{"compound": "triclinic C₂₆H₃₂N₂", "space_group": "P1̄, triclinic", "method": "r2SCAN+rVV10", "shear modulus G [GPa]": 5.6, "elastic modulus (E) [GPa]": 14.7, "Poisson's ratio σ": 0.31, "crystal density [g cm⁻³]": 1.26, "incompressibility K [GPa]": 12.3, "universal anisotropy index A^U": 4.6}
{"compound": "Mn17S18", "space_group": "R-3m", "method": "r2SCAN", "shear modulus G [GPa]": 25.8, "elastic modulus (E) [GPa]": 69.3, "Poisson's ratio σ": 0.34, "crystal density [g cm⁻³]": 4.18, "incompressibility K [GPa]": 73.1, "universal anisotropy index A^U": 1.5}
{"compound": "hexagonal Gd₅Ge₃O", "space_group": "P6₃/mcm, hexagonal", "method": "r2SCAN", "shear modulus G [GPa]": 54.1, "elastic modulus (E) [GPa]": 134, "Poisson's ratio σ": 0.24, "crystal density [g cm⁻³]": 8.45, "incompressibility K [GPa]": 84.4, "universal anisotropy index A^U": 0.09}
{"compound": "orthorhombic La₃RhO₇", "space_group": "Cmcm, orthorhombic", "method": "r2SCAN", "shear modulus G [GPa]": 54.7, "elastic modulus (E) [GPa]": 143, "Poisson's ratio σ": 0.30, "crystal density [g cm⁻³]": 6.64, "incompressibility K [GPa]": 111, "universal anisotropy index A^U": 0.62}
{"compound": "Cs2AgYCl6", "space_group": "Fm-3m", "method": "r2SCAN+rVV10", "shear modulus G [GPa]": 11.9, "elastic modulus (E) [GPa]": 31.7, "Poisson's ratio σ": 0.33, "crystal density [g cm⁻³]": 3.74, "incompressibility K [GPa]": 31.6, "universal anisotropy index A^U": 0.18}
{"compound": "hexagonal Ti₄GaC₂As", "space_group": "P6̄m2, hexagonal", "method": "r2SCAN", "shear modulus G [GPa]": 92.5, "elastic modulus (E) [GPa]": 232, "Poisson's ratio σ": 0.26, "crystal density [g cm⁻³]": 5.55, "incompressibility K [GPa]": 159, "universal anisotropy index A^U": 0.35}
{"compound": "orthorhombic K₂NaAlAs₂", "space_group": "Ibam, orthorhombic", "method": "r2SCAN", "shear modulus G [GPa]": 16, "elastic modulus (E) [GPa]": 40}
{"compound": "Hf4Ir7Si6", "space_group": "Im-3m", "method": "r2SCAN", "shear modulus G [GPa]": 117, "elastic modulus (E) [GPa]": 300, "Poisson's ratio σ": 0.29, "crystal density [g cm⁻³]": 14.3, "incompressibility K [GPa]": 236, "universal anisotropy index A^U": 0.09}
{"compound": "Fe3Pt4Ga", "space_group": "Pmmm", "method": "r2SCAN", "shear modulus G [GPa]": 73.4, "elastic modulus (E) [GPa]": 197, "Poisson's ratio σ": 0.34, "crystal density [g cm⁻³]": 14.9, "incompressibility K [GPa]": 209, "universal anisotropy index A^U": 0.44}
{"compound": "Rb2Ba2O3", "space_group": "C2/m", "method": "r2SCAN", "shear modulus G [GPa]": 13, "elastic modulus (E) [GPa]": 35}
{"compound": "C22H17N", "space_group": "C2", "method": "r2SCAN+rVV10", "shear modulus G [GPa]": 3.4, "elastic modulus (E) [GPa]": 9.2, "Poisson's ratio σ": 0.37, "crystal density [g cm⁻³]": 1.32, "incompressibility K [GPa]": 12.1, "universal anisotropy index A^U": 2.8}
{"compound": "ZnRh2Te4", "space_group": "Fd-3m", "method": "r2SCAN+rVV10", "shear modulus G [GPa]": 33.9, "elastic modulus (E) [GPa]": 89.0, "Poisson's ratio σ": 0.31, "crystal density [g cm⁻³]": 7.46, "incompressibility K [GPa]": 79.2, "universal anisotropy index A^U": 0.10}
{"compound": "hexagonal LaY₂Ag₆", "space_group": "P6/mmm, hexagonal", "method": "r2SCAN", "shear modulus G [GPa]": 18.3, "elastic modulus (E) [GPa]": 50.3, "Poisson's ratio σ": 0.38, "crystal density [g cm⁻³]": 7.79, "incompressibility K [GPa]": 61.2, "universal anisotropy index A^U": 0.56}
{"compound": "monoclinic CuMg(SO₄)₂", "space_group": "P2₁/c, monoclinic", "method": "r2SCAN", "shear modulus G [GPa]": 43.7, "elastic modulus (E) [GPa]": 108, "Poisson's ratio σ": 0.23, "crystal density [g cm⁻³]": 3.36, "incompressibility K [GPa]": 57.6, "universal anisotropy index A^U": 0.92}
{"compound": "rhombohedral Hf₂NbCo₃", "space_group": "R3̄m, rhombohedral", "method": "r2SCAN", "shear modulus G [GPa]": 60, "elastic modulus (E) [GPa]": 158}
{"compound": "MgCu4In", "space_group": "F-43m", "method": "r2SCAN", "shear modulus G [GPa]": 37.8, "elastic modulus (E) [GPa]": 102, "Poisson's ratio σ": 0.35, "crystal density [g cm⁻³]": 7.66, "incompressibility K [GPa]": 114, "universal anisotropy index A^U": 0.33}
{"compound": "Zr6Ni18CuAl14", "space_group": "Pm-3", "method": "r2SCAN", "shear modulus G [GPa]": 84, "elastic modulus (E) [GPa]": 215}
{"compound": "orthorhombic TiNb₂Mo", "space_group": "Immm, orthorhombic", "method": "r2SCAN", "shear modulus G [GPa]": 50.3, "elastic modulus (E) [GPa]": 138, "Poisson's ratio σ": 0.37, "crystal density [g cm⁻³]": 8.02, "incompressibility K [GPa]": 172, "universal anisotropy index A^U": 1.7}
{"compound": "ZnBe3Se4", "space_group": "P-43m", "method": "r2SCAN", "shear modulus G [GPa]": 47, "elastic modulus (E) [GPa]": 117}
{"compound": "rhombohedral AuSn₂As", "space_group": "R3̄m, rhombohedral", "method": "r2SCAN", "shear modulus G [GPa]": 32.6, "elastic modulus (E) [GPa]": 85.2, "Poisson's ratio σ": 0.31, "crystal density [g cm⁻³]": 9.04, "incompressibility K [GPa]": 71.8, "universal anisotropy index A^U": 1.6}
{"compound": "tetragonal HfAl₂Si", "space_group": "I4/mmm, tetragonal", "method": "r2SCAN", "shear modulus G [GPa]": 82, "elastic modulus (E) [GPa]": 201}
{"compound": "ZrIn3", "space_group": "I4/mmm", "method": "r2SCAN", "shear modulus G [GPa]": 54.2, "elastic modulus (E) [GPa]": 134, "Poisson's ratio σ": 0.24, "crystal density [g cm⁻³]": 8.08, "incompressibility K [GPa]": 85.2, "universal anisotropy index A^U": 0.52}
{"compound": "tetragonal Mg₂₉In₂Te₃₂", "space_group": "P4̄2m, tetragonal", "method": "r2SCAN+rVV10", "shear modulus G [GPa]": 13, "elastic modulus (E) [GPa]": 34}
{"compound": "monoclinic Cr₂VSe₄", "space_group": "C2/m, monoclinic", "method": "r2SCAN", "shear modulus G [GPa]": 46.3, "elastic modulus (E) [GPa]": 113, "Poisson's ratio σ": 0.22, "crystal density [g cm⁻³]": 5.70, "incompressibility K [GPa]": 66.7, "universal anisotropy index A^U": 0.22}
{"compound": "GaAl4P5", "space_group": "Imm2", "method": "r2SCAN", "shear modulus G [GPa]": 52.7, "elastic modulus (E) [GPa]": 132, "Poisson's ratio σ": 0.26, "crystal density [g cm⁻³]": 2.69, "incompressibility K [GPa]": 90.1, "universal anisotropy index A^U": 0.50}
{"compound": "orthorhombic SrLaAgS₃", "space_group": "Pnma, orthorhombic", "method": "r2SCAN+rVV10", "shear modulus G [GPa]": 27.0, "elastic modulus (E) [GPa]": 69.1, "Poisson's ratio σ": 0.28, "crystal density [g cm⁻³]": 4.85, "incompressibility K [GPa]": 50.6, "universal anisotropy index A^U": 0.48}
{"compound": "rhombohedral PbSbPS", "space_group": "R3m, rhombohedral", "method": "r2SCAN", "shear modulus G [GPa]": 23, "elastic modulus (E) [GPa]": 57}
{"compound": "rhombohedral ordered Mg₀.₇₅Zn₀.₂₅O₂", "space_group": "R3̄, rhombohedral", "method": "r2SCAN", "shear modulus G [GPa]": 88, "elastic modulus (E) [GPa]": 221}
{"compound": "Ni2RhSb", "space_group": "P4/mmm", "method": "r2SCAN", "shear modulus G [GPa]": 84.6, "elastic modulus (E) [GPa]": 222, "Poisson's ratio σ": 0.32, "crystal density [g cm⁻³]": 10.5, "incompressibility K [GPa]": 200, "universal anisotropy index A^U": 0.11}
{"compound": "orthorhombic ThPd", "space_group": "Pnma, orthorhombic", "method": "r2SCAN", "shear modulus G [GPa]": 18.5, "elastic modulus (E) [GPa]": 52.4, "Poisson's ratio σ": 0.42, "crystal density [g cm⁻³]": 11.5, "incompressibility K [GPa]": 105, "universal anisotropy index A^U": 0.61}
{"compound": "cubic GdIr₂", "space_group": "Fd3̄m, cubic", "method": "r2SCAN", "shear modulus G [GPa]": 88.5, "elastic modulus (E) [GPa]": 233, "Poisson's ratio σ": 0.31, "crystal density [g cm⁻³]": 16.6, "incompressibility K [GPa]": 209, "universal anisotropy index A^U": 0.22}
{"compound": "cubic LiNbIrIn", "space_group": "F4̄3m, cubic", "method": "r2SCAN", "shear modulus G [GPa]": 75.8, "elastic modulus (E) [GPa]": 198, "Poisson's ratio σ": 0.30, "crystal density [g cm⁻³]": 10.7, "incompressibility K [GPa]": 167, "universal anisotropy index A^U": 0.61}